Formula; Space group; Theory; Result
Mn4SiO4(TeO3)Br2; P21/m; r2SCAN+U+rVV10; "electron mass within layers 9.4 m_e; electron density of states mass 9.3 m_e; effective density of conduction states at 300 K 7.2e+20 per cm³; distance to the next conduction band of its spin 0.00 eV; hole mass 9.5 m_e; hole mass within layers 7.0 m_e"
aluminium thiophosphate (AlPS4); C2/m; r2SCAN+rVV10; "electron mass within layers 0.48 m_e; electron density of states mass 1.3 m_e; effective density of conduction states at 300 K 3.6e+19 per cm³; distance to the next conduction band 0.13 eV; hole mass 1.3 m_e; hole mass within layers 1.0 m_e"